Simulation summary

r2SCAN+rVV10 run on KPb₂LaSe₄ [P2/m] finished: cell volume V (8 atoms) = 239.1 Å³
DFT (r2SCAN) run on TiNbIr2B5 [P-3m1] finished: cell volume V (18 atoms) = 183.2 Å³, volume per atom = 10.18 Å³